Computed values

| formula | space group | method | remark | total magnetic moment [μB per formula unit] |
|---|---|---|---|---|
| MnU2O6 | Immm, #71 | DFT-PBEsol | the magnetic order is undecided | 2.00 |
| NaNi17CuIn36Sn5 | P1, #1 | DFT (r2SCAN) | - | 0.00 |
| HgAs | Pbca, #61 | DFT (r2SCAN) | - | 0.00 |
| 1T-SiTe2 | P-3m1 | r2SCAN+D4 | - | 0.00 |
| Ca3Y2Ni2 | P-6m2, #187 | DFT (r2SCAN) | - | 0.04 |
| Sb2TiScO6 | Pmm2 | RPBE | another spin order may be lower | 0.62 |
| Fe3Ni3Au2 | P2/m | DFT (LDA) | another spin order may be lower | 9.48 |
| K3AgPu2O9 | P-3m1, #164 | DFT (r2SCAN) | - | 0.00 |
| Sc4Fe3RuIn4 | Imm2, #44 | DFT (r2SCAN) | doubtful: the cell isn't fully relaxed; another spin order may be lower | 5.48 |
| Hf4PtAg | P4/mmm, #123 | r2SCAN+rVV10 | - | 0.00 |
| LiMgInO3 | Imm2 | DFT (r2SCAN) | - | 0.00 |
| Ti2AlGaO6 | R3, #146 | PBE+U | another spin order may be lower | 2.0 |
| WTcIr2 | Pmm2 | DFT (r2SCAN) | - | 0.00 |
| BaSbSe2I | P2_12_12_1, #19 | r2SCAN+rVV10 | - | 0.00 |
| Ga6S7 | P3m1, #156 | DFT-PBEsol | - | 0.00 |
| La2CuScO6 | P2_1/c, #14 | r2SCAN+U | - | 0.00 |
| CdMnCl4 | R-3m, #166 | r2SCAN+U+rVV10 | - | 5.00 |
| CrSb2 | Pnnm, #58 | optB86b-vdW | in its own antiferromagnetic order | 0.00 |
| CaMnF6 | R-3, #148 | PBEsol+SOC | - | 3.00 |
| Gd2Cu2As3O | P4/nmm, #129 | r2SCAN+rVV10 | - | 0.00 |
| Eu6Ag23P | Fm-3m, #225 | PBE+U | another spin order may be lower | 43.14 |
| TiV2W | Fm-3m | DFT (r2SCAN) | - | 2.8 |
| NaCl-type YbP | - | revTPSS | in its own antiferromagnetic order | 0.00 |
| HfTa2Co9 | P-3m1, #164 | DFT (r2SCAN) | - | 6.46 |